Calculated properties

With r2SCAN, we obtain for BaSc35As25S10 in Pmmm a conventional cell volume (71 atoms) of 1442 Å³ and a volume per atom of 20.31 Å³.
With HSE06, we obtain for Na2CO3 in C2/m a conventional cell volume of 277.4 Å³, a number of atoms in the cell of 24 and a volume per atom of 11.56 Å³.
Calculations on LaHfNi4Al2 in P-6m2 with r2SCAN yield a conventional cell volume (Z = 1) of 129.4 Å³.
With r2SCAN, we obtain for Lu2C3N6 in C2/m a conventional cell volume (22 atoms) of 266.0 Å³.